Calculated properties

1. Au1 Ca3 Ga3 Sn2 (P-62m): r2SCAN Ga NQCC (absolute value) 15.8 MHz, highest nuclear quadrupole resonance frequency of gallium 7.95 MHz, EFG tensor eigenvalue Vzz for Sn -26.6 ×10²¹ V/m², η of the EFG at Sn 0.00
2. Sc2Co2In (Cmmm): r2SCAN Co NQCC (absolute value) 33.2 MHz, highest nuclear quadrupole resonance frequency of cobalt 6.76 MHz, EFG tensor eigenvalue Vzz for In -17.5 ×10²¹ V/m², η of the EFG at In 0.13, In NQCC (absolute value) 326 MHz, highest nuclear quadrupole resonance frequency of indium 54.3 MHz
3. Sr2Ir2In (Immm): r2SCAN In NQCC (absolute value) 428 MHz, highest nuclear quadrupole resonance frequency of indium 70.5 MHz
4. Bi1 Cl4 Ga1 (C2/c): r²SCAN+rVV10 Bi NQCC (absolute value) 61.6 MHz, highest nuclear quadrupole resonance frequency of bismuth 9.68 MHz
5. Ge1 Ir3 Sr2 (R-3m): r2SCAN Ge NQCC (absolute value) 13.1 MHz, highest nuclear quadrupole resonance frequency of germanium 2.19 MHz
6. Ag1 Ba1 Sb1 Se3 (C2/c): r²SCAN+rVV10 Sb NQCC (absolute value) 294 MHz, highest nuclear quadrupole resonance frequency of antimony 87.2 MHz
7. Mg1 Ni2 Si2 (I4/mmm): r2SCAN Ni NQCC (absolute value) 0.315 MHz, highest nuclear quadrupole resonance frequency of nickel 0.157 MHz, EFG tensor eigenvalue Vzz for Si -0.73 ×10²¹ V/m², η of the EFG at Si 0.00
8. In3 O8 Rb3 Sn1 (R-3m): r2SCAN In NQCC (absolute value) 162 MHz, highest nuclear quadrupole resonance frequency of indium 26.9 MHz, EFG tensor eigenvalue Vzz for Sn 6.46 ×10²¹ V/m², η of the EFG at Sn 0.00
9. Ca4 Mg1 (I4/m): r2SCAN Mg NQCC (absolute value) 0.492 MHz, highest nuclear quadrupole resonance frequency of magnesium 0.148 MHz
10. Cu2 Ga2 Sc1 Y1 (P-3m1): r2SCAN Ga NQCC (absolute value) 38.3 MHz, highest nuclear quadrupole resonance frequency of gallium 19.2 MHz
11. Ba1 In1 Pt2 Sn1 (P4/nmm): r2SCAN In NQCC (absolute value) 122 MHz, highest nuclear quadrupole resonance frequency of indium 20.3 MHz, EFG tensor eigenvalue Vzz for Sn -8.15 ×10²¹ V/m², η of the EFG at Sn 0.00
12. Ag3 Al1 Ca2 Ga4 (P-4m2): r2SCAN Al NQCC (absolute value) 3.09 MHz, highest nuclear quadrupole resonance frequency of aluminum 0.927 MHz